First-principles data

r²SCAN run on MnFe2 (Immm) finished: cell volume V (Z = 2) = 74.82 Å³
B3LYP run on Heusler Ru2TiSn finished: cell volume V (16 atoms) = 250.2 Å³
r²SCAN run on perovskite CsCaH3 (Pm-3m) finished: cell volume V = 97.55 Å³, number of formula units Z = 1
HSE06 run on Zn2SiS4 (I-4) finished: cell volume V = 284.6 Å³, number of formula units Z = 2
r2SCAN+rVV10 run on MgAg2GeS4 (I-4) finished: cell volume V (16 atoms) = 352.9 Å³
r2SCAN+U run on RbLiPuBr5 (C2/c) finished: cell volume V (32 atoms) = 1186 Å³, volume per atom = 37.07 Å³
GGA-PBEsol run on NbCuAg (P6_3/mmc) finished: cell volume V = 89.83 Å³, number of formula units Z = 2
HSE06 run on AcHO2 (P2_1) finished: cell volume V (8 atoms) = 117.6 Å³
GGA-PBEsol run on MgZrNi2Bi2 (I-42d) finished: cell volume V (Z = 4) = 472.7 Å³, volume per atom = 19.69 Å³
optB86b-vdW run on Zr2HIBr5 (Cm) finished: cell volume V (18 atoms) = 506.5 Å³
r²SCAN run on TiSiO4 (Cmc21) finished: cell volume V = 265.2 Å³, number of formula units Z = 4, volume per atom = 11.05 Å³
HSE06 run on Sb3Se4 (P6_3/m) finished: cell volume V = 391.4 Å³, number of formula units Z = 2